Computed values

compound	symmetry	theory	result
orthorhombic TiCuBaSe₃	Cmcm, #63	r2SCAN	local magnetic moment on Ti 0.90 Bohr magnetons
monoclinic OsRbCs₂O₄	C2, #5	r2SCAN	local magnetic moment on Os 0.33 Bohr magnetons
monoclinic PuGdBr₆	C2, #5	r2SCAN+rVV10	local magnetic moment on Gd 6.96 Bohr magnetons; local magnetic moment on Pu -4.79 Bohr magnetons
orthorhombic CoSc₄As	Pnma, #62	r2SCAN	local magnetic moment on Co 0.44 Bohr magnetons
Rb2Mg3NpF12	R-3m	r2SCAN	local magnetic moment on Np 2.66 Bohr magnetons
monoclinic VSbO₂	C2/m, #12	r2SCAN+U	local magnetic moment on V 1.70 Bohr magnetons
CePtZn	Pnma	r2SCAN	local magnetic moment on Ce 0.90 Bohr magnetons
Sc2HfZn6	P6/mmm	r2SCAN	local magnetic moment on Sc 0.10 Bohr magnetons; local magnetic moment on Hf 0.22 Bohr magnetons
orthorhombic RhFeCuO₄	C222₁, #20	r2SCAN+U	local magnetic moment on Fe 3.95 Bohr magnetons; local magnetic moment on Rh -0.06 Bohr magnetons
orthorhombic Pt₃Ni₂Co	Cmmm, #65	r2SCAN	local magnetic moment on Co 2.22 Bohr magnetons
tetragonal CoFe₄B₂P	I4/mcm, #140	r2SCAN	local magnetic moment on Fe 2.12 Bohr magnetons; local magnetic moment on Co 1.32 Bohr magnetons; local magnetic moment on B -0.08 Bohr magnetons; local magnetic moment on P -0.07 Bohr magnetons
tetragonal Ru₂MgY₂	P4/mbm, #127	r2SCAN	local magnetic moment on Ru 0.19 Bohr magnetons
tetragonal RuMnSrGe₂	I4̄m2, #119	r2SCAN	local magnetic moment on Sr -0.05 Bohr magnetons; local magnetic moment on Mn 3.39 Bohr magnetons; local magnetic moment on Ru -0.17 Bohr magnetons; local magnetic moment on Ge -0.08 Bohr magnetons